TlNa₃K₂Cl₆ (C2/m) / r²SCAN+rVV10 / shortest Na–Cl bond length: 2.80 Å / shortest K–Cl bond length: 3.08 Å / shortest Tl–Cl bond length: 3.12 Å
Cu₃Mn₂Sc₄C₃ (C2/c) / r2SCAN / maximum ρλ over the transport axes: 39.8 ×10⁻¹⁶ Ω m²
Ba₄O₃F₂ (C2/m) / r2SCAN / low-frequency dielectric constant: 18.1
GaPdTiLi (F4̄3m) / r2SCAN / CBM effective mass: 2.39 m_0
TiAsTe₄ (C2/m) / r²SCAN+rVV10 / formation energy: -0.36 eV per atom
Sn₂CoCa (Cmcm) / r2SCAN (remark: metallic, and in good metals electrons carry most of the heat) / B/G ratio: 1.40 / compressional wave velocity: 4.19 km s⁻¹ / transverse elastic wave velocity v_t: 2.53 km s⁻¹ / average sound speed v_avg: 2.80 km s⁻¹ / T_D: 301 K / κ_min: 0.67 W/(m K)
ScAuO₂(112̄0) surface (R3̄m), top layer ScAuO2, then ScAuO2, from the bulk band edges / r2SCAN / surface electron affinity χ: 2.22 eV
Al₂Y₃Ge₄ (P1̄) / r2SCAN / free-carrier plasma energy without interband screening: 3.27 eV / smallest eigenvalue of the unscreened plasma frequency tensor: 2.60 eV / lowest-energy plasmon: 15.12 eV / absorptance averaged over the solar spectrum in the opaque limit: 43 % / T_vis of a 10 nm film: 19 % / bandwidth of hyperbolic dispersion: 0.00 eV
Cu₈Sr₁₆O₂₃ (P1̄) / r²SCAN+U / formation energy: -2.37 eV per atom
Ga₂Ir₂YLa (P3̄m1) / r2SCAN / interband part of Im ε(ω) at a photon energy of 0.5 eV: 63 / interband part of Im ε(ω) at a photon energy of 0.75 eV: 43 / interband part of Im ε(ω) at a photon energy of 1 eV: 23 / interband part of Im ε(ω) at a photon energy of 1.25 eV: 19 / interband part of Im ε(ω) at a photon energy of 1.5 eV: 19 / interband part of Im ε(ω) at a photon energy of 2 eV: 20
wolframite-type NbScO₄, O vacancy defect (VO), site 4g at 0.28 0.39 0.06 / r²SCAN with HSE06 band edges (remark: further charges may be stable) / double donor level (+2/+1) above E_v: 3.57 eV / double donor level (+2/+1) below E_c: 1.55 eV / donor level (+1/0) above E_v: 3.85 eV / donor level (+1/0) below E_c: 1.28 eV
Ba₃As₂P₄O₁₆ (C2/c), O-site N (NO), site 8f at 0.16 0.43 0.34 / r²SCAN with HSE06 band edges / PL FWHM (300 K, electron capture, initial charge 0): 0.74 eV